{"compound": "monoclinic O2Zr", "system": "germanium-on-zirconium substitution paired with a niobium-on-zirconium substitution", "method": "HSE", "transition level above valence band (+2/+1) [eV]": 0.34, "transition level below conduction band (+2/+1) [eV]": 4.87, "transition level above valence band (+1/-1) [eV]": 3.58, "transition level below conduction band (+1/-1) [eV]": 1.63, "transition level above valence band (-1/-2) [eV]": 4.17, "transition level below conduction band (-1/-2) [eV]": 1.04}
{"compound": "HfNb3V8", "space_group": "P3m1, No. 156", "method": "r²SCAN", "permittivity at 633 nm (ε1)": -0.11, "permittivity at 633 nm (ε2)": 38}